DFT results

Compound & Symmetry & Functional & Result \\
\hline
AgInSc$_{4}$ & #12 & r²SCAN & Sc-3d N(E$_{F}$) per eV per Sc atom 0.53; Ag-4d N(E$_{F}$) per eV per Ag atom 0.058; In-5s N(E$_{F}$) per eV per In atom 0.018; In-5p N(E$_{F}$) per eV per In atom 0.23 \\
C14 TiCr2 & P63/mmc & r²SCAN & Ti-3d N(E$_{F}$) per eV per Ti atom 0.27; Cr-3d N(E$_{F}$) per eV per Cr atom 0.58 \\
Er$_{5}$NiPb$_{3}$ & #193 & r²SCAN & Er-5d N(E$_{F}$) per eV per Er atom 0.95; Ni-3d N(E$_{F}$) per eV per Ni atom 0.39; Pb-6s N(E$_{F}$) per eV per Pb atom 0.018; Pb-6p N(E$_{F}$) per eV per Pb atom 0.21 \\
CuIn$_{2}$S$_{4}$ & #227 & r²SCAN & Cu-3d N(E$_{F}$) per eV per Cu atom 1.15; In-5s N(E$_{F}$) per eV per In atom 0.003; In-5p N(E$_{F}$) per eV per In atom 0.026; S-3p N(E$_{F}$) per eV per S atom 0.77 \\
Fe$_{7}$Ge$_{4}$ & #187 & r²SCAN & Fe-3d N(E$_{F}$) per eV per Fe atom 0.54; Ge-4s N(E$_{F}$) per eV per Ge atom 0.036; Ge-4p N(E$_{F}$) per eV per Ge atom 0.19 \\
Mg2Ni2Zn & P4/mbm & r²SCAN & Ni-3d N(E$_{F}$) per eV per Ni atom 0.81; Zn-3d N(E$_{F}$) per eV per Zn atom 0.016 \\
Na3Sr(O2)4 & Fmmm & r²SCAN & Sr-4d N(E$_{F}$) per eV per Sr atom 0.074; O-2p N(E$_{F}$) per eV per O atom 0.77 \\
V$_{4}$InC$_{2}$P & No. 187 & r²SCAN & V-3d N(E$_{F}$) per eV per V atom 1.03; In-5s N(E$_{F}$) per eV per In atom 0.013; In-5p N(E$_{F}$) per eV per In atom 0.11; C-2p N(E$_{F}$) per eV per C atom 0.043; P-3p N(E$_{F}$) per eV per P atom 0.049 \\